DFT results

At the r2SCAN+rVV10 level, Na4IrO4 in I4/m shows a conventional cell volume (Z = 2) of 233.1 Å³.